{"formula": "CaLa2Mg", "sg": "P4/mmm", "xc": "mBEEF", "volume of the unit cell (Z = 1) [Å³]": 145.5, "volume per atom [Å³]": 36.39}